Simulation summary

r2SCAN run on Hf2ZrNi4Bi4 [No. 121], evaluated at temperature T = 600 K finished: cubic anharmonic force as a percentage of the harmonic force at classical thermal displacements = 20, percent of heat-carrying phonon scattering due to four-phonon processes = 6, wave-like tunneling share of κ_L in percent = 4
r2SCAN run on CaIn2O4 [No. 63], evaluated at temperature T = 300 K finished: cubic anharmonic force as a percentage of the harmonic force at classical thermal displacements = 16, percent of heat-carrying phonon scattering due to four-phonon processes = 14, wave-like tunneling share of κ_L in percent = 6
r2SCAN run on raspite (PbWO4) [P21/c], at 600 K finished: cubic anharmonic force as a percentage of the harmonic force at classical thermal displacements = 20, percent of heat-carrying phonon scattering due to four-phonon processes = 21, wave-like tunneling share of κ_L in percent = 48
r2SCAN run on ordered Mg2Sn0.5Si0.5 [No. 166], evaluated at temperature T = 600 K finished: cubic anharmonic force as a percentage of the harmonic force at classical thermal displacements = 30, percent of heat-carrying phonon scattering due to four-phonon processes = 10, wave-like tunneling share of κ_L in percent = 8
r2SCAN run on defect chalcopyrite CdGa2S4 [No. 82], evaluated at temperature T = 600 K finished: cubic anharmonic force as a percentage of the harmonic force at classical thermal displacements = 26, percent of heat-carrying phonon scattering due to four-phonon processes = 20, wave-like tunneling share of κ_L in percent = 3
r2SCAN run on Na2Ca3B5O8(SO4)2(OH)2Cl [No. 15], evaluated at temperature T = 300 K finished: cubic anharmonic force as a percentage of the harmonic force at classical thermal displacements = 13
r²SCAN+rVV10 run on GeSbS [No. 52], evaluated at temperature T = 600 K finished: cubic anharmonic force as a percentage of the harmonic force at classical thermal displacements = 23, percent of heat-carrying phonon scattering due to four-phonon processes = 21, wave-like tunneling share of κ_L in percent = 10
r2SCAN run on NaCa3RuO6 [No. 167], evaluated at temperature T = 300 K finished: cubic anharmonic force as a percentage of the harmonic force at classical thermal displacements = 16, percent of heat-carrying phonon scattering due to four-phonon processes = 7, wave-like tunneling share of κ_L in percent = 11